{"compound": "ZnBeSe₂", "space_group": "I-42d, no. 122", "method": "DFT (r2SCAN)", "volume [Å³/atom]": 19.8}
{"compound": "Y₃C₂", "space_group": "C2/m, no. 12", "method": "DFT-LDA", "volume [Å³/atom]": 19.7}